| Compound | Space group | Theory | Volume of the conventional unit cell (26 atoms) [Å³] | Volume per atom [Å³] |
|---|---|---|---|---|
| GdMn4Fe2Sn6 | Cmm2 | PBE+U | 467.0 | 17.96 |